Calculated properties

| Crystal | Symmetry | Method | Volume per atom [Å^3/atom] |
|---|---|---|---|
| AlP | P42/mnm | GFN1-xTB (tight binding) | 22.5 |